SevenNet-0+D3(BJ) (machine-learned potential) gives orthorhombic Cs5LiS6 (Amm2) (remark: doubtful: it relaxed to a cell whose proportions differ from the given one's by over 8%) a formation enthalpy of -0.99 eV atom⁻¹.